First-principles data

CoRuAl (space group I4mm); GGA-PBEsol; unit cell volume (Z = 2): 74.15 Å³
ZrSi₅N₈ (space group Pm); SevenNet-l3i5 (machine-learned potential); unit cell volume (Z = 1): 164.9 Å³
HfInB (space group P-3m1); r²SCAN; unit cell volume (Z = 2): 97.86 Å³
CuCoSiS₄ (space group Imma); r²SCAN; unit cell volume: 435.4 Å³; number of atoms in the cell: 28; volume per atom: 15.55 Å³
GaBNAs (space group Amm2); optB88-vdW; unit cell volume: 134.9 Å³; number of formula units Z: 2
Mn₃Cr₅Co (space group Imm2); r²SCAN (remark: doubtful); unit cell volume (Z = 2): 232.0 Å³; volume per atom: 12.89 Å³
LiRuIn₂ (space group Fm3̄m); GGA-PBEsol; unit cell volume (16 atoms): 264.6 Å³
KNa3Te2 (space group P-4m2); DFT-LDA; unit cell volume (6 atoms): 198.0 Å³; volume per atom: 33.00 Å³
SrAg₅ (space group F4̄3m); HSE; unit cell volume: 517.2 Å³; number of atoms in the cell: 24
Ba4BiSb (space group I4mm); GGA-PBEsol; unit cell volume: 503.2 Å³; number of formula units Z: 2; volume per atom: 41.94 Å³
Ni₂ZnAs₂ (space group R3m); r2SCAN+rVV10; unit cell volume (hexagonal axes, Z = 3): 220.7 Å³
Li₃Ti₅Co₃Ni₂Ge₅ (space group I4̄m2); r²SCAN; unit cell volume: 469.1 Å³; number of formula units Z: 2; volume per atom: 13.03 Å³